Computed values

Compound  Space group  Functional  Result
zirconium(I) chloride (ZrCl)  R-3m  r²SCAN+rVV10  shear modulus 18.1 GPa; tensile modulus 47.6 GPa; Poisson ratio (ν) 0.32; density ρ 4.66 g/cm³; bulk modulus 38.4 GPa; universal elastic anisotropy index 2.1
cinnabar (HgS)  P3121  r²SCAN+rVV10  shear modulus 15 GPa; tensile modulus 37 GPa